DFT results

Crystal & Symmetry & Functional & Result \\
\hline
CdSnCl6 & R-3 & SevenNet-0+D3(BJ) (machine-learned potential) & conventional cell volume (hexagonal axes, Z = 3) 597.7 Å³ \\
ScFeAs2 & P3m1 & DFT-r2SCAN & conventional cell volume 84.68 Å³; number of atoms in the cell 4; volume per atom 21.17 Å³ \\
Pb2TiNbO6 & P4/mmm & PET-OMAD-S (machine-learned potential) & conventional cell volume 126.7 Å³; number of atoms in the cell 10 \\
MgCdGeSe4 & Pnma & DFT-r2SCAN & conventional cell volume (28 atoms) 700.8 Å³ \\
CsFeF6 & R-3 & DFT-PBEsol & conventional cell volume (hexagonal axes, Z = 3) 407.3 Å³ \\
YMnSi & P4/nmm & DFT-PBEsol & conventional cell volume 106.2 Å³; number of atoms in the cell 6; volume per atom 17.71 Å³ \\
Ta2Nb5Pd & I4/mmm & DFT-r2SCAN & conventional cell volume (Z = 2) 279.8 Å³; volume per atom 17.49 Å³ \\
Bi4MoWO12 & C2 & DFT-PBEsol & conventional cell volume (36 atoms) 494.9 Å³ \\
YAlO3 & R32 & MACE-MPA-0+D3(BJ) (machine-learned potential) & conventional cell volume (hexagonal axes) 345.3 Å³; number of formula units Z 6; volume per atom 11.51 Å³ \\
Ba2H2ICl & P4mm & r2SCAN+rVV10 & conventional cell volume (Z = 1) 159.4 Å³ \\
Sn2S & P63/mmc & r2SCAN-L & conventional cell volume (6 atoms) 148.5 Å³; volume per atom 24.74 Å³ \\
Ge3Si & P-4m2 & DFT (LDA) & conventional cell volume 86.39 Å³; number of atoms in the cell 4; volume per atom 21.60 Å³ \\
NbW2MoSi8 & P2/m & DFT-PBE & conventional cell volume (12 atoms) 166.9 Å³ \\
CaNi5 & P6/mmm & DFT-r2SCAN & conventional cell volume 80.34 Å³; number of atoms in the cell 6 \\
CuScO2 & P4/mmm & AM05 & conventional cell volume (4 atoms) 41.38 Å³; volume per atom 10.34 Å³ \\
YWN3 & Pna21 & HSEsol & conventional cell volume 233.8 Å³; number of atoms in the cell 20 \\